DFT results

r²SCAN gives VZrC2 (R-3m, #166) a calculated band gap of 0.00 eV.
MACE-MPA-0 (machine-learned potential) gives hexagonal diamond silicon (uniaxially strained by +1% along [11-20]) an energy relative to the unstrained cell of 0.863 meV/atom and a uniaxial stress, positive in tension of 1.342 GPa.